Formula, Method, Remark, Result
cubic PbTiO₃ (100) with a cubic CaO (100) overlayer, r2SCAN+rVV10, -, ideal work of separation (W_sep) 1.27 J m⁻²; minimum interfacial distance 2.05 Å; interfacial dipole energy -2.28 eV
tetragonal ZnGa₂Te₄ (100) with a β-Mo₂N (001) overlayer, r2SCAN+rVV10, this method failed a lab check: work of separation, ideal work of separation (W_sep) 1.46 J m⁻²